Calculated properties

[PBEsol with the coupling to phonons] tetragonal Lu3S4 (I4/mmm): linear specific heat coefficient = 4.31 mJ/(mol K²)
[PBEsol with the coupling to phonons] tetragonal CuZnSe2 (I-42d): linear specific heat coefficient = 10.59 mJ/(mol K²)
[PBEsol with the coupling to phonons] tetragonal Zr2NbH2 (I4/mmm): linear specific heat coefficient = 16.54 mJ/(mol K²)
[PBEsol with the coupling to phonons] tetragonal Ti2Ag (I4/mmm): linear specific heat coefficient = 6.47 mJ/(mol K²)
[PBEsol with the coupling to phonons] BiPdTe (P3m1): linear specific heat coefficient = 6.24 mJ/(mol K²)
[PBEsol with the coupling to phonons] YSbTe (P4/nmm): linear specific heat coefficient = 3.46 mJ/(mol K²)
[PBEsol with the coupling to phonons] tetragonal Ac2PdTl4In4 (P4/mmm): linear specific heat coefficient = 16.40 mJ/(mol K²)
[PBEsol with the coupling to phonons] cubic LiScIrGa (F-43m): linear specific heat coefficient = 9.42 mJ/(mol K²)
[PBEsol with the coupling to phonons] orthorhombic RaAu (Cmcm): linear specific heat coefficient = 3.73 mJ/(mol K²)
[PBEsol with the coupling to phonons] cubic OsBe2 (Fd-3m): linear specific heat coefficient = 5.19 mJ/(mol K²)
[PBEsol with the coupling to phonons] hexagonal Li2ZnGe (P63/mmc): linear specific heat coefficient = 1.05 mJ/(mol K²)
[PBEsol with the coupling to phonons] AuPb (P63/mmc): linear specific heat coefficient = 2.46 mJ/(mol K²)
[PBEsol with the coupling to phonons] cubic LaIn3Te4 (Pm-3m): linear specific heat coefficient = 12.58 mJ/(mol K²)
[PBEsol with the coupling to phonons] hexagonal Zr6TcPb2 (P-62m): linear specific heat coefficient = 38.52 mJ/(mol K²)
[PBEsol with the coupling to phonons] cubic RaSr2Ca (Fm-3m): linear specific heat coefficient = 8.55 mJ/(mol K²)
[PBEsol with the coupling to phonons] tetragonal Zr4PtCu (I422): linear specific heat coefficient = 21.21 mJ/(mol K²)
[PBEsol with the coupling to phonons] tetragonal KRh2As2 (I4/mmm): linear specific heat coefficient = 4.51 mJ/(mol K²)
[PBEsol with the coupling to phonons] B2 LuAu (Pm-3m): linear specific heat coefficient = 3.21 mJ/(mol K²)
[PBEsol with the coupling to phonons] tetragonal YZrN2 (I41/amd): linear specific heat coefficient = 3.57 mJ/(mol K²)
[PBEsol with the coupling to phonons] B2 ZrZn: linear specific heat coefficient = 0.91 mJ/(mol K²)
[PBEsol with the coupling to phonons] ThHg2 (P63/mmc): linear specific heat coefficient = 4.27 mJ/(mol K²)
[PBEsol with the coupling to phonons] tetragonal YIr2BeSi (I4mm): linear specific heat coefficient = 6.89 mJ/(mol K²)
[PBEsol with the coupling to phonons] tetragonal Sc2Rh4PbBi (P4/mmm): linear specific heat coefficient = 9.70 mJ/(mol K²)
[PBEsol with the coupling to phonons] Ra2AuPb (Fm-3m): linear specific heat coefficient = 13.88 mJ/(mol K²)
[PBEsol with the coupling to phonons] hexagonal CuIn (P6/mmm): linear specific heat coefficient = 2.07 mJ/(mol K²)
[PBEsol with the coupling to phonons] ScSe (P63/mmc): linear specific heat coefficient = 4.48 mJ/(mol K²)
[PBEsol with the coupling to phonons] rock-salt PaAs: linear specific heat coefficient = 6.30 mJ/(mol K²)
[PBEsol with the coupling to phonons] tetragonal Ta4RuP (P4/mcc): linear specific heat coefficient = 45.91 mJ/(mol K²)
[PBEsol with the coupling to phonons] tetragonal PdPt4Cd4 (I4/mmm): linear specific heat coefficient = 8.99 mJ/(mol K²)
[PBEsol with the coupling to phonons] beta-LiPb: linear specific heat coefficient = 2.89 mJ/(mol K²)
[PBEsol with the coupling to phonons] rhombohedral Ti3N2H2 (R-3m): linear specific heat coefficient = 7.21 mJ/(mol K²)
[PBEsol with the coupling to phonons] trigonal LaTh2BiSb2 (P-3m1): linear specific heat coefficient = 10.98 mJ/(mol K²)